DFT results

PET-OMAD-S (machine-learned potential) predicts that MgSe (space group Cmc2₁) has a modulus of rigidity (Hill average) of 11.29 GPa, a Hill Young's modulus EH of 31.43 GPa, a maximum zone-centre phonon frequency ω_max of the modelled cell of 301.9 1/cm, a Poisson's ratio (Voigt–Reuss–Hill average) of 0.393, a polycrystalline P-wave velocity of 4.411 km/s and a transverse elastic wave velocity in the polycrystal of 1.855 km/s. r2SCAN+rVV10 gives Rb2CuInBr6 (space group Fm-3m) a net magnetization of 0.00 μB/atom.